First-principles data

Formula & Space group & Theory & Lattice energy [kJ/mol] & Lattice energy without the dispersion term [kJ/mol] \\
\hline
P4O8 & C2/c & r2SCAN+D4 & 123.3 & 60.1 \\